Simulation summary

compound; space group; method; stabilisation of the most favourable collinear or non-collinear magnetic structure with respect to FM [meV per magnetic atom]
Mn5Pd3; Cmmm; DFT-r2SCAN; 118